DFT results

Ta2Rh2InSb (space group I-42d), holes | HSE06 with spin–orbit coupling | thermoelectric power at 300 K and a carrier density of 1e+18 cm⁻³: 486 μV/K | thermoelectric power at 300 K and a carrier density of 1e+19 cm⁻³: 294 μV/K | thermoelectric power at 300 K and a carrier density of 1e+20 cm⁻³: 134 μV/K | thermoelectric power at 300 K and a carrier density of 1e+21 cm⁻³: 49 μV/K